DFT results

1. Co2AuSe4 (space group Fd-3m): a learned potential, on slabs that it relaxed and DFT didn't mean surface energy of the equilibrium shape, from slabs that a learned potential relaxed and DFT didn't 0.93 J/m², share of the equilibrium shape on its main form of face, from slabs that a learned potential relaxed and DFT didn't 59 %, flatness of the equilibrium shape, from slabs that a learned potential relaxed and DFT didn't 1, elongation of the equilibrium shape, from slabs that a learned potential relaxed and DFT didn't 1, sphericity of the equilibrium shape, from slabs that a learned potential relaxed and DFT didn't 0.97
2. SrNi4O8 (space group R-3m), face: (0 0 1): a learned potential, on slabs that it relaxed and DFT didn't mean surface energy of the equilibrium shape, from slabs that a learned potential relaxed and DFT didn't 0.97 J/m², share of the equilibrium shape on its main form of face, from slabs that a learned potential relaxed and DFT didn't 54 %, flatness of the equilibrium shape, from slabs that a learned potential relaxed and DFT didn't 1.3, elongation of the equilibrium shape, from slabs that a learned potential relaxed and DFT didn't 1, sphericity of the equilibrium shape, from slabs that a learned potential relaxed and DFT didn't 0.89, share of the equilibrium shape on {001}, from slabs that a learned potential relaxed and DFT didn't 0.00 %